Calculated properties

| Compound | Symmetry | System | Theory | Result |
|---|---|---|---|---|
| Ag₇O₈(NO₃) | Fmm2 | - | r2SCAN | V_zz at the N nucleus -0.99 ×10²¹ V/m²; N-site field-gradient asymmetry parameter 0.11; magnitude of e²qQ/h at the N site 0.491 MHz; highest N NQR frequency 0.382 MHz |
| Sn₂Se₃ | P3̄m1 | - | r²SCAN+rVV10 | V_zz at the Sn nucleus -0.75 ×10²¹ V/m²; Sn-site field-gradient asymmetry parameter 0.00 |
| SrHgSn | P63mc | -1% uniaxial strain along [0001] | rev-vdW-DF2 | calculated band-gap energy 0.00 eV |
| MgPtF6 | R-3 | electrons | HSE06 with spin–orbit coupling | max. power factor/τ (T = 300 K) 17 ×10¹⁰ W/(m K² s); max. power factor/τ (T = 600 K) 20 ×10¹⁰ W/(m K² s); max. power factor/τ (T = 900 K) 17 ×10¹⁰ W/(m K² s) |
| Al0.4375Ga0.5625As0.625Sb0.375/In0.625Al0.375As on InP(001) | - | - | HSE06 with spin–orbit coupling | CBM of In₀.₆₂₅Al₀.₃₇₅As relative to Al₀.₄₃₇₅Ga₀.₅₆₂₅As₀.₆₂₅Sb₀.₃₇₅ -0.462 eV; VBM of Al₀.₄₃₇₅Ga₀.₅₆₂₅As₀.₆₂₅Sb₀.₃₇₅ relative to In₀.₆₂₅Al₀.₃₇₅As 0.338 eV; calculated band gap E_g of Al₀.₄₃₇₅Ga₀.₅₆₂₅As₀.₆₂₅Sb₀.₃₇₅ 1.27 eV; calculated band gap E_g of In₀.₆₂₅Al₀.₃₇₅As 1.15 eV |
| Zr₆Os₇Ga₁₆ | Fm3̄m | - | r2SCAN | V/N 16.3 Å3/atom |
| In₃AsSe₂S | Pmn2₁ | - | r²SCAN and r²SCAN+rVV10 | ε_inf 7.51; ε_ion 4.86; index of refraction (n) 2.74; birefringence 0.071; below-gap reflectance 0.217; electronic polarisability 32.5 Å³ per formula unit |
| ordered Ni₃Ge₀.₂₅Si₀.₇₅ | P4/mmm | - | r2SCAN | N(E_F) 0.51 per eV per atom |
| Si (100) grown on Ba₃TiS₅ (001) | - | - | r²SCAN+rVV10 with HSE06 band edges | VBM of Si relative to Ba₃TiS₅ 0.590 eV; CBM of Si relative to Ba₃TiS₅ -0.498 eV |
| Sr9Sn3N2 | P-3m1 | - | r2SCAN | B_0 34 GPa |
| Cs₂KAu₃Bi₂ | R3̄m | - | r²SCAN+rVV10 | m_e* (∥ ab) 0.33 m_e; electron effective mass m_e* along the c direction 1.9 m_e |
| C₃H₅KO₄ | P2₁/c | - | r²SCAN+rVV10 shifted to the HSE06 gap | refractive index for 589 nm light polarised at an angle of 48° to the a-axis 1.50; refractive index n for 589 nm light polarised at 33° to the c axis 1.59; index of refraction for b-polarized light (589 nm) 1.62 |
| AgCu₇ | Cmmm | Vac_Cu× defect (site 3 of 3), 32-site supercell, μ_Cu at the Cu-rich limit | r2SCAN | formation energy 0.96 eV |
| LaNi₂Zn | Pmmn | - | r2SCAN | V/N 18.0 Å3/atom |
| Pd₂ZnAl₆ | C2/m | - | r2SCAN | N(E_F) 0.26 per eV per atom |
| epsilon-Ti₂N | P4₂/mnm | Vac_N× defect, N-rich limit | r2SCAN | unrelaxed formation energy E_f 4.74 eV; net magnetic moment change Δμ 0.0 μB |